Task: estimate the r2SCAN meta-GGA result for GaAg5Y6 (space group Cmmm).
Answer: interband imaginary permittivity ε″ at 0.5 eV 82, interband imaginary permittivity ε″ at 0.75 eV 46, interband imaginary permittivity ε″ at 1 eV 26, interband imaginary permittivity ε″ at 1.25 eV 15, interband imaginary permittivity ε″ at 1.5 eV 11 and interband imaginary permittivity ε″ at 2 eV 9.5

Task: estimate the r2SCAN+U result for NiIrO4 (space group Cmmm).
Answer: interband imaginary permittivity ε″ at 3 eV 4.4 and interband imaginary permittivity ε″ at 5 eV 3.0

Task: estimate the r2SCAN meta-GGA result for FeCrNbTa (space group F-43m).
Answer: interband imaginary permittivity ε″ at 3 eV 23 and interband imaginary permittivity ε″ at 5 eV 17

Q: What does r2SCAN meta-GGA give for AgMgCaSr (space group F-43m)?
A: The interband imaginary permittivity ε″ at 0.5 eV is 43, the interband imaginary permittivity ε″ at 0.75 eV is 9.2, the interband imaginary permittivity ε″ at 1 eV is 3.8, the interband imaginary permittivity ε″ at 1.25 eV is 2.6, the interband imaginary permittivity ε″ at 1.5 eV is 3.5 and the interband imaginary permittivity ε″ at 2 eV is 7.2.

Q: What does r2SCAN meta-GGA give for Al3Ga3Nb2 (space group P-4m2)?
A: The interband imaginary permittivity ε″ at 3 eV is 26 and the interband imaginary permittivity ε″ at 5 eV is 21.

Q: What does r2SCAN+rVV10 give for La4AsPTe2 (space group P2/m)?
A: The interband imaginary permittivity ε″ at 0.5 eV is 8.5, the interband imaginary permittivity ε″ at 0.75 eV is 10, the interband imaginary permittivity ε″ at 1 eV is 5.8, the interband imaginary permittivity ε″ at 1.25 eV is 2.4, the interband imaginary permittivity ε″ at 1.5 eV is 1.3 and the interband imaginary permittivity ε″ at 2 eV is 1.6.

Q: What does r2SCAN meta-GGA give for Ga2InGe2 (space group I4/mmm)?
A: The interband imaginary permittivity ε″ at 0.5 eV is 22, the interband imaginary permittivity ε″ at 0.75 eV is 38, the interband imaginary permittivity ε″ at 1 eV is 61, the interband imaginary permittivity ε″ at 1.25 eV is 63, the interband imaginary permittivity ε″ at 1.5 eV is 51 and the interband imaginary permittivity ε″ at 2 eV is 45.

Task: estimate the r2SCAN meta-GGA result for TiNi9In2 (space group P4/mmm).
Answer: interband imaginary permittivity ε″ at 3 eV 13 and interband imaginary permittivity ε″ at 5 eV 6.9